Calculations on the yttrium chromium platinum germanide Y2CrPt3Ge4 (space group No. 115) with r2SCAN yield a calculated band gap of 0.00 eV. Calculations on TiReGe (space group P-62m) with r2SCAN yield a shear modulus of 116 GPa and a Young's modulus of 297 GPa. With r2SCAN+rVV10, we obtain for an orthorhombic La3TaO7(110)/hexagonal YSF(0001) stack an ideal work of separation (W_sep) of 2.28 J/m2, a minimum atom–atom distance between film and substrate of 2.10 Å and an interfacial dipole energy of -2.99 eV. With r2SCAN+rVV10, we obtain for C15H18ClNO (space group No. 2) a hole effective mass at 4° from the normal to the ac plane of 9.3 m_0 and an effective mass of holes in the a direction of 16 m_0. Calculations on a Li_Ca center in calcium magnesium tungstate (space group No. 14) with r2SCAN with HSE06 band edges yield an E(0/−1) - E_VBM of 1.28 eV and an E_CBM - E(0/−1) of 3.57 eV. With r2SCAN with HSE06 band edges, we obtain for the Au/diamond(111) contact (remark: this method failed its lab check) an n-SBH of 3.90 eV and a p-SBH of 1.39 eV. In the lab, Au on C (diamond) shows a Schottky barrier for holes of 1.35 eV (298 K, capacitance intercept). Calculations on V2Si2O7 (space group No. 2) with r2SCAN+U yield a one-dimensional r.m.s. amplitude of vibration of vanadium atoms at 298 K of 0.062 Å, a one-dimensional r.m.s. amplitude of vibration of silicon atoms at 298 K of 0.061 Å and a one-dimensional r.m.s. amplitude of vibration of oxygen atoms at 298 K of 0.085 Å. With r2SCAN, we obtain for the (103) surface of Sc3Ag4Al4 (space group Immm) a γ_surf of 1.31 J/m2. With BEEF-vdW, we obtain for Pd2MnSn intermetallic (space group No. 225) a formation energy of -0.44 eV atom⁻¹. With r2SCAN, we obtain for Sr3GeN3 (space group No. 148) a shear modulus of 42.3 GPa, a Young's modulus of 106 GPa, a transverse contraction ratio of 0.25, a mass density of 4.73 g/cm^3, a K of 69.4 GPa and a universal anisotropy index A^U of 0.16. With r2SCAN+rVV10, we obtain for CsH2Br3 (space group No. 15) an elastic constant C46 of -0.7 GPa. Calculations on ScNiPdIn intermetallic (space group No. 216) with r2SCAN yield a Sc-3d N(EF) per eV per Sc atom of 0.57, a Ni-3d N(EF) per eV per Ni atom of 0.61, a Pd-4d N(EF) per eV per Pd atom of 0.23, an In-5s N(EF) per eV per In atom of 0.046 and an In-5p N(EF) per eV per In atom of 0.48. With r2SCAN+rVV10, we obtain for IrO7N2 (space group No. 15) a mass density of 4.84 g/cm^3, an energy relative to the most stable decomposition products of 62 meV/atom, an E_coh of 4.09 eV atom⁻¹ and a D(EF) of 0.09 per eV per atom. Calculations on guanajuatite (dibismuth triselenide) with PBEsol yield a CBM effective mass of 0.19 m_0. Experimentally, Bi2Se3 (R-3m) has an electron mass of 0.16 m_e (density-of-states, from transport, extrapolated to band edge). With r2SCAN+rVV10, we obtain for the cesium potassium silver antimonide Cs3KAg2Sb2 (space group No. 6) a conduction-band effective mass along b of 0.30 m_0, an electron m* at 6° relative to the a axis of 0.56 m_0 and an electron effective mass me* at 6° from the (001) normal of 1.2 m_0. Calculations on the chromium rhodium germanide Cr2Rh5Ge (space group No. 55) with r2SCAN yield a plasma frequency of 3.10 eV, a r.m.s. Fermi speed of 2.49 ×10⁵ m/s, a ρλ of 14.2 ×10⁻¹⁶ Ω m², a ħω_p,min of 2.33 eV, a highest plasma frequency ωp in any direction of 3.90 eV and a product of bulk resistivity and mean free path (ρ0λ) along the optimal axis of 9.60 ×10⁻¹⁶ Ω m². With r2SCAN+rVV10, we obtain for a tetragonal RuIn3(100)/orthorhombic ZnSiN2(010) stack an ideal work of separation (W_sep) of 1.53 J/m2, a minimum atom–atom distance between film and substrate of 2.17 Å and an interfacial dipole energy of -0.542 eV. With PBE0, we obtain for a nearest-neighbor V_O–As_Si pair in quartz (silicon(IV) oxide) (space group No. 154) (remark: the host may rearrange around As_Si–v_O(+2); As_Si–v_O(+2) may not be converged; the host may rearrange around As_Si–v_O(+1)) an E(+2/+1) - E_VBM of 0.87 eV. Calculations on a bct Pa(110)/trigonal MgO2H2(0001) stack with r2SCAN+rVV10 yield a minimum atom–atom distance between film and substrate of 2.89 Å and an interfacial dipole energy of 1.68 eV. With r2SCAN, we obtain for SrEuTl2 (space group P4/mmm) a Tl 6p electron count per atom (filled states) of 2.3 and a centre of gravity of the occupied Tl 6p states with respect to the Fermi energy of -1.32 eV. Calculations on the palladium tin selenide Pd6Sn2Se (space group No. 189) with r2SCAN yield a R at λ = 450 nm of 50 %, a R at λ = 550 nm of 56 %, a R at λ = 633 nm of 58 % and a R at λ = 650 nm of 60 %. With HISS, we obtain for the (11-20) face of Sr6Pt2Au intermetallic (space group No. 162) (film thickness 3.7 Å) a density of states within about 0.2 eV of the Fermi energy of 0.543 states/eV per atom. With r2SCAN+rVV10, we obtain for YbSr2AsCl3 (space group No. 123) a zz component of the Sr electric-field-gradient tensor in its principal axis system of -10.0 ×10²¹ V/m², a Sr-site field-gradient asymmetry parameter of 0.21, a magnitude of e²qQ/h at the Sr site of 74.1 MHz, a highest ν_NQR(Sr) of 12.3 MHz, a zz component of the As electric-field-gradient tensor in its principal axis system of 3.14 ×10²¹ V/m² and an As-site field-gradient asymmetry parameter of 0.00. With r2SCAN+rVV10 and r2SCAN, we obtain for the strontium calcium telluride Sr5Ca3Te8 (space group No. 166) a Fröhlich polaron constant α of conduction electrons of 1.29, a polaron binding energy E_pol (electron) of 30 meV, an electron-polaron mass m_pol of 0.47 m_0, an αh of 1.48, a hole-polaron binding energy Eb of 35 meV and a hole polaron effective mass of 0.75 m_0.